Simulation summary

compound & symmetry & case & theory & remark & result \\
\hline
Nb₃As₂ & P4/m, no. 83 & - & rSCAN & doubtful: it includes the strain energy of another functional's geometry & energy of formation -0.69 eV/atom \\
InGa₇As₈ & F4̄3m, no. 216 & As self-interstitial, under the most favorable growth conditions for the defect & r2SCAN with HSE06 band edges & - & formation energy with Fermi level in mid gap 3.08 eV \\
Ba₃Sr₂Cl₁₀ & R3̄m, no. 166 & - & r2SCAN+rVV10 & - & mean electron mass 1.30 m_e \\
MnCo₂ZnN & P4/mmm, no. 123 & - & r²SCAN & - & plasma frequency 3.83 eV; rms Fermi velocity 3.42 ×10⁵ m/s; resistivity times mean free path 12.7 ×10⁻¹⁶ Ω m²; lowest plasma frequency 3.15 eV; highest plasma frequency 4.91 eV; resistivity times mean free path along best axis 7.38 ×10⁻¹⁶ Ω m² \\
LiC₂O₂ & C2/m, no. 12 & F substitutional on O, 4i site at (0.19, 0, 0.13), under the growth conditions most favorable for the defect & r2SCAN with HSE06 band edges & - & formation energy with Fermi level at valence band top (charge +1) 1.10 eV; formation energy with Fermi level at valence band top (charge 0) 3.05 eV; formation energy with Fermi level at valence band top (charge -1) 5.38 eV \\
GeSi₅C₆ & P31m, no. 157 & - & r²SCAN & - & energy of formation -0.24 eV/atom \\
paratellurite (TeO₂) & - & Cl substitutional on O, under the most favorable growth conditions for the defect & r2SCAN with HSE06 band edges & - & formation energy with Fermi level at valence band top (charge +1) -0.64 eV; formation energy with Fermi level at valence band top (charge 0) 2.64 eV; formation energy with Fermi level at valence band top (charge -1) 5.46 eV \\
Ba2P2O7 & Pnma & - & r²SCAN & - & strongest infrared line 1084 cm-1; strongest infrared line's intensity 1403 km/mol; total infrared intensity 6786 km/mol; highest polar longitudinal frequency 1173 cm-1 \\